First-principles data

At the r2SCAN meta-GGA level, GaAu$_5$Pd$_4$ (space group C2/m) shows a number of electrons in occupied 4d states per Pd atom of 9.4, an occupied Pd 4d band centre relative to E$_F$ of -2.52 eV, a number of electrons in occupied 5d states per Au atom of 9.7, an occupied Au 5d band centre relative to E$_F$ of -4.20 eV, a number of electrons in occupied 4s states per Ga atom of 1.3 and an occupied Ga 4s band centre relative to E$_F$ of -6.83 eV.
According to r2SCAN meta-GGA, PdPtGe2 (space group Pmc21) has a ρλ product along the least favorable axis of 21.9 ×10⁻¹⁶ Ω m².
At the r²SCAN+rVV10 level, C$_{12}$H$_{12}$BiBr$_3$N$_2$ (space group P$\bar{1}$) shows a bulk elastic modulus of 15 GPa.
According to HSE06 hybrid DFT, Sn$_2$SrCs$_2$Se$_4$ (space group C2/m) has an a of 18.52 Å, a b lattice parameter of 4.291 Å, a c-axis lattice parameter of 9.157 Å, a theoretical density of 4.662 g/cm³, a ⟨d$_{NN}$⟩ of 2.926 Å and an angle β between the conventional lattice vectors a and c of 117.4 °.
According to PBE+D3, CoLaGe$_3$ (space group I4mm) has a spin contribution to the Co magnetic moment of 0.00 μ_B.
At the HSE06 hybrid DFT level, a randomly substituted solid solution of YV$_{0.75}$Al$_{0.25}$O$_3$ (space group Pnma) shows a calculated bandgap energy of 2.54 eV.
According to r2SCAN meta-GGA, Co$_2$MnB$_4$ (space group Immm) has a total magnetic moment per atom of 0.31 μB per atom.
At the DFT (PBEsol) level, Mg$_4$SrRb (space group F$\bar{4}$3m) (in the unit cell of BaSrMg$_4$) shows a free-carrier plasma energy averaged over all directions of 3.868 eV and a bulk resistivity × MFP, directional mean of 16.66 10⁻¹⁶ Ω m².
At the r2SCAN meta-GGA level, Au$_2$Rb$_3$I (space group I4/mmm) shows an energy above the hull (EAH) of 64 meV per atom, an E$_{coh}$ of 2.45 eV per atom, a theoretical density of 4.73 g/cm³ and a formation energy with SOC of -0.680 eV per atom.
According to r²SCAN+U, MnGaF5 (space group Immm) has an absolute value of eQV_zz/h at the gallium nucleus of 9.14 MHz and a max. NQR freq. (Ga) of 5.11 MHz.
According to r²SCAN+rVV10, GaSr$_4$P$_4$ (space group P4$_2$/nmc) has a spectral reflectance R(λ) at 450 nm of 26 %, a spectral reflectance R(λ) at 550 nm of 25 %, a spectral reflectance R(λ) at 633 nm of 23 % and a spectral reflectance R(λ) at 650 nm of 22 %.
At the r2SCAN meta-GGA level, Ba3Cu2Sn4 (space group C2/m) shows a bulk elastic modulus of 42 GPa.